Simulation summary

LuInO3 (space group P63cm) was studied in r²SCAN shifted to the HSE06 gap, where its static refractive index n(0) equals 1.97, its clamped-ion dielectric permittivity ε(∞) equals 3.87, its index of refraction at 589 nm equals 2.01, its long-wavelength birefringence equals 0.027, its birefringence at 589 nm equals 0.032 and its νd equals 28.
Re2TlRbO8 (space group P-3m1, No. 164) was studied in r²SCAN+rVV10 shifted to the HSE06 gap, where its static refractive index n(0) equals 1.78, its clamped-ion dielectric permittivity ε(∞) equals 3.18, its index of refraction at 589 nm equals 1.83, its long-wavelength birefringence equals 0.005, its birefringence at 589 nm equals 0.010 and its νd equals 25.
RbLaW2O8 (rubidium lanthanum tungstate) (space group C2/m, No. 12) was studied in r²SCAN shifted to the HSE06 gap, where its static refractive index n(0) equals 2.02, its clamped-ion dielectric permittivity ε(∞) equals 4.07, its index of refraction at 589 nm equals 2.06, its long-wavelength birefringence equals 0.019, its birefringence at 589 nm equals 0.022 and its νd equals 31.
Ti4Cu3BaO12 (space group Im-3, No. 204) was studied in r²SCAN shifted to the HSE06 gap, where its static refractive index n(0) equals 2.38, its clamped-ion dielectric permittivity ε(∞) equals 5.66, its index of refraction at 589 nm equals 2.49, its νd equals 16, its photon energy at which the direct absorption coefficient reaches 1 μm⁻¹ equals 3.53 eV and its calculated excess of the optical onset over the energy gap equals 0.29 eV.
Tl4CsCl5 (space group Immm, No. 71) was studied in r²SCAN+rVV10 shifted to the HSE06 gap, where its static refractive index n(0) equals 1.97, its clamped-ion dielectric permittivity ε(∞) equals 3.88, its index of refraction at 589 nm equals 2.04, its long-wavelength birefringence equals 0.010, its birefringence at 589 nm equals 0.009 and its νd equals 18.
UK2OS3 (space group Immm, No. 71) was studied in r²SCAN+rVV10 shifted to the HSE06 gap, where its static refractive index n(0) equals 2.39, its clamped-ion dielectric permittivity ε(∞) equals 5.73, its index of refraction at 589 nm equals 2.84, its long-wavelength birefringence equals 0.446, its birefringence at 589 nm equals 1.002 and its photon energy at which the direct absorption coefficient reaches 1 μm⁻¹ equals 1.71 eV.
Sr(NH2)2 (strontium amide) (space group P2_1/c, No. 14) was studied in r²SCAN shifted to the HSE06 gap, where its static refractive index n(0) equals 1.62, its clamped-ion dielectric permittivity ε(∞) equals 2.63, its index of refraction at 589 nm equals 1.64, its long-wavelength birefringence equals 0.017, its birefringence at 589 nm equals 0.017 and its νd equals 37.
Ba2OSe (space group I-42d, No. 122) was studied in r²SCAN+rVV10 shifted to the HSE06 gap, where its static refractive index n(0) equals 2.13, its clamped-ion dielectric permittivity ε(∞) equals 4.53, its index of refraction at 589 nm equals 2.23, its long-wavelength birefringence equals 0.094, its birefringence at 589 nm equals 0.108 and its νd equals 15.